DFT results

Sc6ZnGaC2 (Fm-3m, #225) by r2SCAN, harmonic -> lowest optical phonon at Γ (negative if imaginary) by r2SCAN -38 cm⁻¹, highest phonon at Γ without the LO shift by r2SCAN 555 cm⁻¹, lowest phonon among the waves that double the cell (negative if imaginary) by r2SCAN 30 cm⁻¹, most imaginary phonon (negative, or 0 if there is none) by r2SCAN -38 cm⁻¹, top of the phonon spectrum by r2SCAN 558 cm⁻¹
Sr2ZnSbAs (Cmc2_1, #36) by r2SCAN and r2SCAN+rVV10 (remark: signs depend on the cell's orientation) -> electrons' part of the Pockels coefficient (r51) -1.22 pm/V, electrons' part of the Pockels coefficient (r23) 0.09 pm/V, electrons' part of the Pockels coefficient (r13) -1.03 pm/V, electrons' part of the Pockels coefficient (r33) 0.19 pm/V, electrons' part of the Pockels coefficient (r42) 0.09 pm/V